Simulation summary

r2SCAN and r2SCAN+rVV10 run on tetragonal RbLiSe (P4/nmm, #129) finished: static dielectric constant = 7.6
r2SCAN run on cubic RuIr7 (Fm-3m, #225) finished: density of states within about 0.2 eV of the Fermi level = 0.828 states/eV per atom
r2SCAN run on Heusler ScPd2Al (Fm-3m) finished: plasma energy = 5.9 eV, root mean square Fermi speed = 0.68 ×10⁶ m/s, states of both spins at Fermi level = 0.47 per eV per atom, electron phonon coupling lambda = 0.51, transport electron phonon coupling = 0.66, phonon energy below which half of the transport coupling lies = 8.5 meV
r2SCAN+rVV10 shifted to the HSE06 gap run on monoclinic C15H12FN3O (P21, #4) finished: refractive index at long wavelengths = 1.81, electronic permittivity = 3.28, refractive index at 589 nm = 1.87, birefringence at long wavelengths = 0.113, birefringence at 589 nm = 0.132, Abbe number = 18
r2SCAN run on monoclinic Na3P3O6N3H3·H2O (C2, #5) finished: electron mass (at 21° from [10−1]) = 0.52 m_e, electron mass (at 7° from [101]) = 0.54 m_e, electron mass (along b) = 0.55 m_e
HSE06+D3 run on orthorhombic Y2Te3 (Immm, #71) finished: formation energy = -1.64 eV per atom
r2SCAN run on KBaSiO3(OH) (P21) finished: mean Bader basin volume (K) = 19.5 Å³, mean Bader basin volume (Ba) = 25.6 Å³, mean Bader basin volume (H) = 1.4 Å³, mean Bader basin volume (Si) = 3.0 Å³, mean Bader basin volume (O) = 18.2 Å³
r2SCAN run on tetragonal ZrPd8 (I4/mmm, #139) finished: formation energy = -0.44 eV per atom
rev-vdW-DF2 run on rhombohedral Sn2PtSe6 (R-3, #148), ultrathin sheet, layer number N = 1 finished: cleavage energy = 0.28 J/m²
RPBE run on tetragonal Mn3Pd6Pb(001) surface (P4/mmm, #123) finished: adsorption energy of H by RPBE = -0.06 eV
r2SCAN shifted to the HSE06 gap run on Ca5CdO6 (C2/m) finished: onset of direct absorption at 1 per μm = 4.91 eV, calculated onset above band gap = 0.16 eV, onset of direct absorption at 10 per μm = 5.52 eV, direct absorption at 589 nm = 0.00 per μm, efficiency of an ideal solar cell 0.5 μm thick by direct absorption = 0.0 %
r2SCAN+rVV10 run on monoclinic Rb3Bi2NpTe6 (C2/m, #12) finished: mean electron effective mass = 0.65 electron masses
r2SCAN+rVV10 run on monoclinic SrCa5Bi6 (P2/m, #10) finished: width of hyperbolic range = 1.03 eV, mean interband ε2 from 800 to 2500 nm = 23
r2SCAN run on monoclinic Sc6AsSe3 (P21/m, #11) finished: states at the Fermi level per eV per atom of its element (Sc 3d) = 0.74, states at the Fermi level per eV per atom of its element (As 4s) = 0.006, states at the Fermi level per eV per atom of its element (As 4p) = 0.049, states at the Fermi level per eV per atom of its element (Se 4p) = 0.039
r2SCAN+rVV10 run on Zr3O3N2 (Cmcm) finished: net magnetic moment = 0.00 μB per atom
r2SCAN+rVV10 run on R-3m RbTbS2(10-14) on P-3m1 ZrSe2(0001) finished: work of separation = 0.307 J/m², shortest distance across = 3.21 Å, interface dipole = -0.581 eV